Calculated properties

Calculations on antiperovskite NSbSr3 with r2SCAN yield a unit cell volume of 139.4 Å³ and a number of formula units Z of 1.
Calculations on B2Cd2IrRe (No. 164) with r²SCAN+rVV10 yield a unit cell volume of 165.6 Å³, a number of formula units Z of 2 and a volume per atom of 13.80 Å³.
With PET-OMAD-S (machine-learned potential), we obtain for CuPt2Zn (No. 47) a unit cell volume of 54.31 Å³, a number of atoms in the cell of 4 and a volume per atom of 13.58 Å³.
With PET-MAD-S 1.6 (machine-learned potential), we obtain for Al5GaN6 (P31m) a unit-cell volume of 126.9 Å³ and a number of atoms in the cell of 12.
With r2SCAN, we obtain for SrLaC4 (Imma) a volume of the unit cell of 427.7 Å³ and a number of atoms in the cell of 24.
With PBEsol, we obtain for ScPt2Si2 (I4/mmm) a unit cell volume of 158.7 Å³ and a number of atoms in the cell of 10.
With PBEsol, we obtain for Be3Te4Zn (No. 215) a unit cell volume of 188.1 Å³ and a number of atoms in the cell of 8.
With PET-OMAD-S (machine-learned potential), we obtain for AlCTi2Y (No. 123) a volume of the unit cell of 84.15 Å³ and a number of atoms in the cell of 5.
Calculations on AuBa6Bi3Cu2 (No. 71) with rev-vdW-DF2 yield a volume of the conventional unit cell of 885.3 Å³, a number of atoms in the cell of 24 and a volume per atom of 36.89 Å³.
Calculations on Cs3Pm2SmTe6 (No. 12) with r²SCAN+rVV10 yield a cell volume V of 970.1 Å³, a number of formula units Z of 2 and a volume per atom of 40.42 Å³.
With PBEsol, we obtain for Cu2HgO4 (No. 141) a volume of the unit cell of 346.6 Å³ and a number of formula units Z of 4.
With r²SCAN+rVV10, we obtain for HfTi2B6 (P6/mmm) a unit-cell volume of 80.37 Å³ and a number of atoms in the cell of 9.
Calculations on aragonite-type strontium carbonate with HSE06+D3 yield a cell volume V (20 atoms) of 253.0 Å³ and a volume per atom of 12.65 Å³.
With r²SCAN+rVV10, we obtain for tantalum oxydichloride (No. 12) a volume of the conventional unit cell (Z = 4) of 318.2 Å³ and a volume per atom of 19.89 Å³.
With r2SCAN, we obtain for AsO3Th2 (No. 139) a unit cell volume of 423.4 Å³ and a number of atoms in the cell of 24.
Calculations on CrCu2 (No. 139) with MS2 (remark: not the ground state; doubtful) yield a unit cell volume of 66.67 Å³, a number of atoms in the cell of 6 and a volume per atom of 11.11 Å³.
With PBEsol, we obtain for As2SeTh3 (No. 71) a unit cell volume of 311.4 Å³ and a number of atoms in the cell of 12.
With r2SCAN, we obtain for AsGa6P5 (No. 156) a volume of the unit cell (12 atoms) of 247.8 Å³.
With rVV10, we obtain for Al6AsN5 (No. 155) a conventional cell volume (hexagonal axes) of 553.1 Å³ and a number of formula units Z of 3.
Calculations on CoSb2O6 (P42/mnm) with HSE06 yield a unit cell volume (18 atoms) of 202.1 Å³ and a volume per atom of 11.23 Å³.
Calculations on CdNa2Pb (No. 216) with PBE+SOC yield a unit cell volume (16 atoms) of 426.1 Å³.
With PBEsol, we obtain for c-elemental silicon a cell volume of 160.4 Å³, a number of atoms in the cell of 8 and a volume per atom of 20.05 Å³.
With r²SCAN+rVV10, we obtain for AgCl6RbSn (No. 163) a conventional cell volume (Z = 2) of 553.1 Å³.
With r²SCAN+rVV10, we obtain for NaS3Tl (No. 36) a volume of the unit cell (20 atoms) of 484.6 Å³ and a volume per atom of 24.23 Å³.
With r2SCAN, we obtain for Ni6Ga4AlTl (I4/mmm) a volume of the conventional unit cell (Z = 2) of 303.3 Å³.
Calculations on Ba2BiNa2Sb (No. 115) with PBEsol yield a volume of the conventional unit cell (12 atoms) of 489.3 Å³.
Calculations on fcc copper with LDA yield a cell volume V of 43.82 Å³ and a number of atoms in the cell of 4.
Calculations on LaLuO3 (P3m1) with PBEsol yield a unit cell volume (5 atoms) of 71.43 Å³.
Calculations on Mg2Pd2Y (No. 139) with HSE06 yield a conventional cell volume (10 atoms) of 202.9 Å³.
With rVV10, we obtain for ordered W0.4Mo0.6Se2 (No. 8) a cell volume of 640.1 Å³, a number of atoms in the cell of 30 and a volume per atom of 21.34 Å³.
Calculations on AgF6InPb (No. 102) with r2SCAN yield a unit cell volume of 310.7 Å³ and a number of atoms in the cell of 18.
Calculations on cadmium(II) sulfide (No. 186) with r2SCAN yield a volume of the conventional unit cell (16 atoms) of 407.4 Å³.